{"formula": "stibnite S3Sb2", "sg": "Pnma", "xc": "HSE06", "cell volume [Å³]": 522.8, "number of formula units Z": 4}
{"formula": "Cs2O", "sg": "R-3m", "xc": "SevenNet-0 (machine-learned potential)", "cell volume (hexagonal axes, Z = 6) [Å³]": 721.2}
{"formula": "N5Nb2TaZr2", "sg": "Imm2", "xc": "r2SCAN", "cell volume (20 atoms) [Å³]": 224.9}
{"formula": "Li2ScTe4Y", "sg": "Imma", "xc": "r2SCAN", "cell volume (32 atoms) [Å³]": 880.8, "volume per atom [Å³]": 27.52}